DFT results

* rock salt BaSe (space group Fm-3m, cubic): SevenNet-0+D3(BJ) (machine-learned potential) cell volume (Z = 4) 285.2 Å³
* cubic MgZr3P (space group Pm-3m, cubic): r2SCAN unit cell volume 118.3 Å³, number of formula units Z 1
* cubic TiNbRu2 (space group Fm-3m, cubic): r2SCAN cell volume V (Z = 4) 242.4 Å³, volume per atom 15.15 Å³
* Rb2Cu2TeS (space group P21/m): r2SCAN volume of the unit cell 382.9 Å³, number of atoms in the cell 12
* SrPb2Zr2Nb2O12 (space group R-3m): PBEsol unit-cell volume (hexagonal axes) 794.3 Å³, number of formula units Z 3
* Ca3In2O5Se (space group P4/mmm): r2SCAN volume of the conventional unit cell 179.8 Å³, number of formula units Z 1
* gamma-MoC (space group P-6m2): LDA conventional cell volume (2 atoms) 20.09 Å³
* tetragonal Sr2SnTiO6 (space group P4/mmm, tetragonal): MACE-MPA-0 (machine-learned potential) cell volume V 130.4 Å³, number of formula units Z 1, volume per atom 13.04 Å³
* tetragonal AlHfN2 (space group P4/mmm, tetragonal): r2SCAN volume of the conventional unit cell (4 atoms) 41.80 Å³
* cubic CaF2 (space group Fm-3m, cubic): PBE unit cell volume 167.1 Å³, number of formula units Z 4, volume per atom 13.93 Å³
* orthorhombic In4S4TeSe (space group Imm2, orthorhombic): PET-OMAD-S (machine-learned potential) volume of the unit cell 616.4 Å³, number of formula units Z 2, volume per atom 30.82 Å³
* Ba3Lu4O9 (space group R3): r2SCAN conventional cell volume (hexagonal axes) 775.0 Å³, number of atoms in the cell 48
* β-FeB (space group Pnma): r²SCAN+rVV10 cell volume 64.64 Å³, number of atoms in the cell 8
* LaB2O4Cl (space group P-1): r2SCAN volume of the conventional unit cell 216.5 Å³, number of formula units Z 2, volume per atom 13.53 Å³
* rhombohedral CsUBr6 (space group R-3, rhombohedral): r²SCAN+rVV10 volume of the unit cell (hexagonal axes, 24 atoms) 852.2 Å³
* epsilon-FeSi: SevenNet-l3i5 (machine-learned potential) cell volume V (Z = 4) 88.12 Å³
* RbH8AlN4 (space group P4/n): SevenNet-l3i5+D3(BJ) (machine-learned potential) unit cell volume (28 atoms) 272.7 Å³, volume per atom 9.740 Å³
* rhombohedral GeSe2 (space group R-3m, rhombohedral): rev-vdW-DF2 conventional cell volume (hexagonal axes) 210.5 Å³, number of atoms in the cell 9
* InCu7O4 (space group P2/m): CHGNet 0.3.0 (machine-learned potential) cell volume V 164.5 Å³, number of atoms in the cell 12, volume per atom 13.71 Å³
* cubic EuYAl4 (space group F-43m, cubic): r2SCAN volume of the unit cell 500.4 Å³, number of atoms in the cell 24
* GeTe (space group P63mc): r²SCAN+rVV10 unit cell volume 134.0 Å³, number of formula units Z 2
* monoclinic Sr3Al2As4 (space group C2/c, monoclinic): r2SCAN cell volume (36 atoms) 972.0 Å³, volume per atom 27.00 Å³
* triclinic NiCo7Sn11Sb2Te11 (space group P-1, triclinic): r2SCAN volume of the conventional unit cell 1535 Å³, number of atoms in the cell 64
* tetragonal FeCo2Sn4 (space group I4/mmm, tetragonal): r2SCAN (remark: doubtful) volume of the unit cell 244.0 Å³, number of formula units Z 2, volume per atom 17.43 Å³